DFT results

We ran r2SCAN on Rb2CdZrO4 in I-4 and found that its cell volume V is 319.5 Å³ and its number of atoms in the cell is 16. We ran r2SCAN on Hf4AlC2 in Cmcm and found that its cell volume V (28 atoms) is 446.6 Å³. When Sb2O2Se in I4/mmm is calculated with PBEsol, the cell volume V (10 atoms) is 165.2 Å³ and the volume per atom is 16.52 Å³. We ran PET-OMat-S (machine-learned potential) on Ti2InC MAX phase and found that its cell volume V (Z = 2) is 121.7 Å³ and its volume per atom is 15.21 Å³. We ran MACE-MPA-0 (machine-learned potential) on HgVC4N4S4 in I-4 (remark: doubtful: it relaxed to a cell whose proportions differ from the given one's by over 8%) and found that its cell volume V (Z = 2) is 654.1 Å³. When MoO3 in R3c is calculated with r2SCAN+U, the cell volume V (hexagonal axes) is 322.3 Å³, the number of formula units Z is 6 and the volume per atom is 13.43 Å³. When Sr2PbSnO6 in P21/c is calculated with HSE06, the cell volume V is 277.3 Å³, the number of formula units Z is 2 and the volume per atom is 13.87 Å³. When C5H5N6NaO in P21/c is calculated with r2SCAN+rVV10, the cell volume V is 720.0 Å³ and the number of formula units Z is 4.